DFT results

formula, space group, system, theory, "calculated direct gap E_g,dir [eV]"
Ba2HgAs2, Cmc2_1, "(001) plane strained biaxially by -2.4%, remaining dimensions unchanged", evGW@r2SCAN, 0.533